First-principles data

CsAuSeS2 [C2/c] by r2SCAN+rVV10 shifted to the HSE06 gap -> refractive index n for 589 nm light polarised at 6° to the c axis 2.40, n (E ∥ b, λ = 589 nm) 2.43, refractive index at 589 nm nearly normal to the bc plane 2.78
rutile titania, niobium-on-titanium substitution paired with the titanium vacancy by r²SCAN (remark: sensitive to the host's soft mode) -> binding energy Eb for (Nb_Ti-V_Ti)′′′ formed from Nb_Ti• + V_Ti′′′′ (isolated defects minus complex) 0.29 eV
Ba2BeP2 [Ibam] by r2SCAN+rVV10 -> effective mass of holes in the c direction 0.20 m_0, a-axis hole effective mass 1.6 m_0
bcc molybdenum, molybdenum-vacancy-assisted migration of molybdenum-site magnesium by r²SCAN -> three-dimensional migration energy 1.48 eV, energy at the top of the highest solute-atom jump 0.65 eV, Q (diffusion) 4.39 eV, monovacancy formation energy 3.07 eV, E_bind of the vacancy-impurity complex (attractive if > 0) 0.16 eV
Y3Pt2Ga9 [Immm] by r²SCAN -> bulk modulus K 99 GPa
CaNb4O6 [P4/mmm] by HSE -> calculated energy band gap 0.0 eV
Fe(110) on top of MgO(100), lattice match 2 by r2SCAN+rVV10 -> closest atomic contact across the interface 2.76 Å, interface dipole barrier 2.10 eV
Ag2(NO3)Br [Pnma] by r²SCAN (remark: has imaginary modes) -> high-frequency relative permittivity 3.94, refr. index 1.98, birefringence 0.147, sub-gap reflectivity R 0.109, electronic polarizability 13.1 Å³ per formula unit, highest polar LO phonon frequency 1407 cm^-1
ScTaRu2 [Fm-3m] by r²SCAN -> imaginary part of the interband dielectric function at 0.5 eV 86, imaginary part of the interband dielectric function at 0.75 eV 40, imaginary part of the interband dielectric function at 1 eV 25, imaginary part of the interband dielectric function at 1.25 eV 25, imaginary part of the interband dielectric function at 1.5 eV 27, imaginary part of the interband dielectric function at 2 eV 22
Sc4Mg5 [I4/mmm] by r²SCAN -> bulk modulus K 48 GPa
NiTiF6 [Fm-3m] by r2SCAN+U -> average QTAIM charge of Ni 1.58 e, average QTAIM charge of Ti 2.61 e, average QTAIM charge of F -0.70 e
scheelite-type sodium periodate by r2SCAN+D3 -> static dielectric constant ε0 8; vs measured: static permittivity = 6.3 (scheelite structure, polycrystal, 298 K)
Ca3Ga5 [Cmcm], free holes by HSE06 + spin-orbit coupling -> Seebeck coefficient (1e+20 cm⁻³ doping, 300 K) 5 μV/K, Seebeck coefficient (1e+21 cm⁻³ doping, 300 K) 3 μV/K
Y2Zn2In [P4/mbm] by GGA-PBEsol (remark: without LO-TO splitting) -> highest Γ-point phonon frequency 215 cm^-1
NiAs-type platinum monobismuthide [P63/mmc], dilute Zn dopant by r²SCAN (remark: it replaces Bi; with a chemical potential of -0.56 eV for the replaced atom) -> ΔH_sol (elemental solute reference) -0.52 eV
NaLiBeF4 [Pnma] by r²SCAN -> average on-site harmonic force constant for sodium 68 N/m, average on-site harmonic force constant for lithium 55 N/m, average on-site harmonic force constant for beryllium 313 N/m, average on-site harmonic force constant for fluorine 139 N/m
Cd2GeSiP4 [I-4], carbon-on-phosphorus substitution, under the most favorable growth conditions for the defect by r2SCAN with HSE06 band edges -> defect formation energy at the valence band maximum (q = 0) 3.02 eV, defect formation energy at the valence band maximum (q = -1) 3.05 eV
CuAuS4 [P2/c], free holes by HSE06 + spin-orbit coupling -> Seebeck coefficient (1e+18 cm⁻³ doping, 900 K) 160 μV/K, Seebeck coefficient (1e+19 cm⁻³ doping, 900 K) 425 μV/K, Seebeck coefficient (1e+20 cm⁻³ doping, 900 K) 268 μV/K, Seebeck coefficient (1e+21 cm⁻³ doping, 900 K) 114 μV/K
ZnGaSnSb3 [I4mm] by r2SCAN+rVV10 -> V/N 25 Å³ per atom
LaScNi2Al4 [Amm2] by HSE -> near-Fermi-level density of states (DOS, window half-width ≈ 0.2 eV) 0.474 states/eV per atom
La2Ga2Si [C2/m] by r²SCAN -> zz component of the Si electric-field-gradient tensor in its principal axis system -2.49 ×10²¹ V/m², η of the EFG at Si 0.19
CsTlGeOS2 [C2/m] by r2SCAN+rVV10 shifted to the HSE06 gap -> n(0) 2.12, high-frequency relative permittivity 4.52, real refractive index (589 nm) 2.22, birefringence in the long-wavelength limit 0.159, 589 nm birefringence 0.173, constringence 15
Zr6Fe6Si2P4H [Amm2], without spin polarization by r²SCAN -> V/N 13 Å³ per atom
Sm3(BO3)S3 [P-1] by r²SCAN -> rms displacement u_rms of Sm along [100] at T = 298 K 0.074 Å, RMS atomic displacement (Sm, b axis, 298 K) 0.077 Å, rms displacement of Sm along c at 298 K 0.078 Å, rms displacement u_rms of B along [100] at T = 298 K 0.080 Å, RMS atomic displacement (B, b axis, 298 K) 0.077 Å, rms displacement of B along c at 298 K 0.080 Å